First-principles data

HSE06 gives RbGaAl2Br8 in R-3 a calculated minimum direct band gap of 4.75 eV and a calculated electronic band gap E_g with SOC included of 4.60 eV. HSE06 predicts that barium tetragermanate (BaGe4O9) in P321, No. 150 has a calculated minimum direct band gap of 5.20 eV and a calculated electronic band gap E_g with SOC included of 5.20 eV.